ordered Sn0.75Ge0.25 (No. 156) by RPBE => unit cell volume 137.2 Å³, number of atoms in the cell 4, volume per atom 34.31 Å³
SbVO4 (No. 141) by GGA-PBEsol => unit-cell volume 322.6 Å³, number of atoms in the cell 24
YAlO3 (R3) by GGA-PBEsol => unit-cell volume (hexagonal axes) 342.8 Å³, number of formula units Z 6, volume per atom 11.43 Å³
SiBPO6 (No. 1) by GGA-PBE => conventional cell volume 98.82 Å³, number of formula units Z 1
AuB3As3 (No. 6) by PET-MAD-S 1.6 (machine-learned potential) => conventional cell volume 129.1 Å³, number of formula units Z 1, volume per atom 18.44 Å³
Au2AgCo2Zn2 (No. 12) by HSE (remark: doubtful: it relaxed to a cell whose proportions differ from the given one's by over 8%) => conventional cell volume (14 atoms) 214.9 Å³, volume per atom 15.35 Å³
ordered Hf0.5Zr0.5SnAs (No. 51) by SevenNet-l3i5 (machine-learned potential) => unit cell volume (12 atoms) 252.6 Å³, volume per atom 21.05 Å³
Ru3Pt (No. 187) by GGA-PBEsol => unit cell volume (4 atoms) 55.08 Å³, volume per atom 13.77 Å³